First-principles data

r²SCAN predicts that SmCo2Al8 in Pbam has a dNN(Co–Al) of 2.31 Å and a dNN(Sm–Al) of 3.11 Å.